Computed values

crystal, symmetry, method, unit cell volume (12 atoms) [Å³], volume per atom [Å³]
Fe2Rh, Cmcm, r2SCAN, 154.7, 12.89